formula	symmetry	method	remark	total spin moment [μB per formula unit]
Rh2HgS4	P-3m1, No. 164	r2SCAN	-	0.00
Sn3Te4	R-3m, No. 166	r²SCAN+rVV10	-	0.00
FeO2H	P31m, No. 157	r²SCAN+U	-	1.67
perovskite MnRbF3	-	PBE+U	-	0.00
Lu3SbO7	Cmcm	HSE06	-	0.00
ZnPdY	P-62m, No. 189	r2SCAN	-	0.00
VZrHfTe6	Cm, No. 8	HSE06+D3(BJ)	another spin order may be lower	1.78
trippkeite CuAs2O4	-	r²SCAN+rVV10	the magnetic order is undecided	1.00
Hg3Cs2Se4	Ibam, No. 72	r²SCAN+rVV10	-	0.00
MnTe	P63/mmc	LDA	doubtful; other calculations of this phase find no net moment	1.59
Zr2HfMgN4	P63/mmc, No. 194	r2SCAN	-	0.00
PdAs	P63/mmc, No. 194	PBEsol	-	0.00
Fe3Mn3HfSi6	P2, No. 3	LDA	not the ground state	7.41
rock-salt CrN	-	PBEsol	not the ground state	1.83
MoTeO6	P2/c, No. 13	r²SCAN+U	-	0.00
cubic perovskite FeBaO3	-	r²SCAN+SOC	-	4.00
SrYAgS3	C2/m	r²SCAN+rVV10	-	0.00
Sc2CoCu	P4/mmm	r²SCAN+rVV10	the magnetic order is undecided	0.00
YLuCl6	Fm-3m, No. 225	r²SCAN0	-	0.00
CuBi2O4	I4cm, No. 108	r²SCAN+U	-	0.00
CaSiO3	I4/mcm	r2SCAN	-	0.00
TiSi3C3Sn	P3m1, No. 156	LDA	-	0.00
SrN2	I4/mmm, No. 139	r²SCAN+rVV10	-	0.00
BiNb2Ti	Cmcm, No. 63	r2SCAN	-	0.00
SnCu2Br6	Cm, No. 8	r²SCAN+rVV10	-	0.00
BeCd2O3	C2/c, No. 15	r2SCAN	-	0.00
CuBa2Se3	P-6, No. 174	PBE	another spin order may be lower	0.87
Sc5SbSe4	Immm, No. 71	r²SCAN+rVV10	-	0.00
Zn2CuTi	P4/mmm, No. 123	r2SCAN	-	0.00
Ta6ScGe	Pmma, No. 51	r2SCAN	-	0.00
L12 PtFe3	-	r²SCAN+SOC	-	9.31
DySI	Pmmn, No. 59	HLE17	not the ground state	5.00